Calculated properties

Li3NbO4 (space group I-43m), Li vacancy, in the growth that favours it most / r²SCAN with HSE06 band edges / formation energy with Fermi level in mid gap: 0.58 eV
Sr4Se3S (space group No. 123), Sr vacancy (V_Sr), site 1b at 0 0 0.5, in the growth that favours it most / r²SCAN+rVV10 with HSE06 band edges / formation energy with Fermi level in mid gap: 1.18 eV
Sr3BaF8 (space group No. 221), H interstitial (H_i), in the growth that favours it most / r²SCAN with HSE06 band edges / formation energy with Fermi level in mid gap: 1.45 eV
lanthanum orthoantimonate (space group No. 14), F dopant on an O site (F_O), site 4e at 0.09 0.12 0.33, in the growth that favours it most / r²SCAN with HSE06 band edges / formation energy with Fermi level in mid gap: 0.20 eV
LaCuTeS (space group P21/c), Te vacancy, in the growth that favours it most / r²SCAN with HSE06 band edges (remark: further charges may be stable) / formation energy with Fermi level in mid gap: 2.34 eV
CuBS2 (space group No. 122), B-on-S antisite defect (B_S), in the growth that favours it most / r²SCAN with HSE06 band edges / formation energy with Fermi level in mid gap: 2.55 eV
Bi2Mg2Ba (space group No. 164), Ba self-interstitial (Ba_i), in the growth that favours it most / r²SCAN+rVV10 with HSE06 band edges (remark: further charges may be stable) / formation energy with Fermi level in mid gap: 1.64 eV
Al4CaS7 (space group No. 31), S self-interstitial (S_i), in the growth that favours it most / r²SCAN with HSE06 band edges (remark: further charges may be stable) / formation energy with Fermi level in mid gap: 1.24 eV
MgSiAsP (space group Cc), Nb on Si's site, in the growth that favours it most / r²SCAN with HSE06 band edges / formation energy with Fermi level in mid gap: 2.45 eV
α-terbium(III) sulfide, Zr dopant on a Tb site (Zr_Tb), site 4c at 0.01 0.25 0.19, in the growth that favours it most / r²SCAN with HSE06 band edges / formation energy with Fermi level in mid gap: -0.60 eV
La3Ba4F17 (space group No. 1), Ba vacancy (V_Ba), site 1a at 0.04 0.63 0.79, in the growth that favours it most / r²SCAN with HSE06 band edges (remark: further charges may be stable) / formation energy with Fermi level in mid gap: -2.86 eV
ScAuLa2Te5 (space group No. 36), Te vacancy (V_Te), site 4a at 0 0.04 0.62, in the growth that favours it most / r²SCAN+rVV10 with HSE06 band edges / formation energy with Fermi level in mid gap: 0.97 eV
AsS2 (space group No. 4), Br dopant on a S site (Br_S), site 2a at 0.32 0.51 0.44, in the growth that favours it most / r²SCAN+rVV10 with HSE06 band edges / formation energy with Fermi level in mid gap: 1.43 eV
Sr5P8 (space group C2/m), N on P's site, site 4i at 0.29 0 0.74, in the growth that favours it most / r²SCAN+rVV10 with HSE06 band edges / formation energy with Fermi level in mid gap: 1.23 eV
PtPd2MgO6 (space group No. 65), Pd self-interstitial (Pd_i), in equilibrium with the phases into which the crystal would decompose / r²SCAN with HSE06 band edges (remark: further charges may be stable) / formation energy with Fermi level in mid gap: 4.72 eV
C2H4K2N2O5 (space group P21/c), H vacancy, site 4e at 0.41 0.15 1.01, in equilibrium with the phases into which the crystal would decompose / r²SCAN+rVV10 with HSE06 band edges / formation energy with Fermi level in mid gap: 1.66 eV